DFT results

According to HSE06, TaRh2Al in P4/mmm (-3% strain along [110], no Poisson relaxation) has a calculated band gap of 0.0 eV.

At the HSE06 with spin–orbit coupling level, mobile electrons in Sr3Al2As4 in C2/c shows a highest power factor over relaxation time (300 K) of 14 ×10¹⁰ W/(m K² s), a highest power factor over relaxation time (600 K) of 31 ×10¹⁰ W/(m K² s) and a highest power factor over relaxation time (900 K) of 43 ×10¹⁰ W/(m K² s).

According to r²SCAN, Pd2PtAu9 in P4/mmm has a states at the Fermi level per eV per atom of its element (Pd 4d) of 0.22, a states at the Fermi level per eV per atom of its element (Pt 5d) of 0.30 and a states at the Fermi level per eV per atom of its element (Au 5d) of 0.14.

At the r2SCAN+U level, AgMnO3 in Cmmm shows a unscreened plasma energy of free electrons of 1.97 eV, a least unscreened plasma energy over polarisations of 1.29 eV, a lowest plasmon of 8.82 eV, a sunlight absorbed by an opaque piece of 67 %, a daylight through a 10 nm film of 44 % and a width of hyperbolic range of 0.00 eV.

According to r²SCAN, Y2MgAu4Zn3 in P-4m2 has a mean Bader charge (Y) of 1.82 e, a mean Bader charge (Mg) of 1.55 e, a mean Bader charge (Au) of -1.34 e and a mean Bader charge (Zn) of 0.06 e.

At the r²SCAN level, Cu2S in Imm2 shows a quadrupole coupling size (S) of 6.26 MHz and a highest NQR line (S) of 3.43 MHz.

At the r2SCAN with HSE06 band edges level, Ag on SiGe(001) shows an electron barrier of 0.789 eV and a hole barrier of 0.245 eV.

At the PBEsol level, Cs2TlInTe2 in Pm (1 + 1 superlattice) shows an energy of formation of -0.6 eV/atom.

At the r²SCAN level, Ti2FePdBi2 in I-42d shows a field gradient Vzz (Bi) of -9.24 ×10²¹ V/m², a field gradient's asymmetry (Bi) of 0.90, a quadrupole coupling size (Bi) of 94.3 MHz and a highest NQR line (Bi) of 14.6 MHz.

According to r2SCAN+rVV10, Ba3Rh in Cmcm has a magnetisation of 0.012 T and a spin polarisation at Fermi level of 11 %.

According to r²SCAN, LiAlSi in F-43m (remark: signs depend on the cell's orientation) has an electrons' part of the Pockels coefficient (r41) of 1.46 pm/V.

At the r²SCAN level, Zr5Sb3S in P63/mcm shows a rms displacement at 298 K (Zr, c) of 0.090 Å, a rms displacement at 298 K (Zr, perpendicular to c) of 0.071 Å, a rms displacement at 298 K (Sb, c) of 0.089 Å, a rms displacement at 298 K (Sb, perpendicular to c) of 0.067 Å, a rms displacement at 298 K (S, c) of 0.073 Å and a rms displacement at 298 K (S, perpendicular to c) of 0.083 Å.

At the PBEsol level, Cu3FeS4 in I-42m shows a density of states within about 0.4 eV of the Fermi level of 0.619 states/eV per atom, a spin polarisation near the Fermi level of 16.48 % and a largest spin moment on one atom of 2.349 μB.

At the HSE06 level, La2Be2O5 in C2/c shows a lattice thermal conductivity along a at 300 K by the Boltzmann equation in HSE06 of 2.39 W/(m K), a lattice thermal conductivity along b at 300 K by the Boltzmann equation in HSE06 of 2.13 W/(m K), a lattice thermal conductivity along c at 300 K by the Boltzmann equation in HSE06 of 2.28 W/(m K), a free path beyond which half of the heat is carried at 300 K by the Boltzmann equation in HSE06 of 1.8 nm, a mean lattice thermal conductivity with one isotope of each element at 300 K by the Boltzmann equation in HSE06 of 2.27 W/(m K) and a share of the heat-carrying phonons' scattering that is by four-phonon collisions at 300 K by the Boltzmann equation in HSE06 of 21.2 %. Measurements on it find a thermal conductivity of 0.047 W/(cm K) (monoclinic, single crystal).

At the r2SCAN with HSE06's shift level, a-Sn-Al-In-O (cation ratio Sn:Al:In = 60:26:14) (remark: a learned potential made the glass) shows a refractive index at 633 nm of 1.986.

According to r2SCAN-L, BaCaSi4 in P-3m1 has a density of states within about 0.2 eV of the Fermi level of 0.204 states/eV per atom.